Within r2SCAN+U, nickel chromium oxide (Ni3Cr2O8) (R-3m) (remark: the magnetic order is undecided) is found to have a total magnetic moment per atom of 0.31 μ_B/atom.
cobalt chromium oxide (CoCr5O9) (P-1) was studied in r2SCANh, where its total magnetic moment per atom equals 0.00 μ_B/atom.
Within DFT-PBE, Cs2HgSnS4 (Fddd) is found to have a total magnetic moment per atom of 0.00 μ_B/atom.
Ti6Al2CO (Fm-3m) was studied in DFT-r2SCAN, where its total magnetic moment per atom equals 0.00 μ_B/atom.